PBE0 gives trigonal HfMo2O8 (space group P-3m1, #164) a unit-cell volume of 193.3 Å³, a number of formula units Z of 1 and a volume per atom of 17.57 Å³.
HSEsol predicts that InAl3N2Sb2 (space group Cm, #8) has a unit-cell volume of 318.8 Å³ and a number of formula units Z of 2.
GGA-PBEsol predicts that PbSi5C6 (space group P3m1, #156) has a unit-cell volume (Z = 1) of 137.5 Å³.
r2SCAN+rVV10 gives PdGeTe4 (space group Cmc21, #36) a unit-cell volume (24 atoms) of 681.8 Å³.
r²SCAN predicts that Sr2Pd4GaSi3 (space group P-4m2, #115) has a unit-cell volume of 188.1 Å³ and a number of formula units Z of 1.
GGA-PBE gives CoAgB2 (space group Amm2, #38) a unit-cell volume (Z = 2) of 82.63 Å³.
r²SCAN predicts that YV(BO3)2 (space group R-3, #148) has a unit-cell volume (hexagonal axes, Z = 3) of 310.5 Å³.
GGA-PBEsol gives CuAg3I4 (space group P-43m) a unit-cell volume of 252.3 Å³ and a number of atoms in the cell of 8.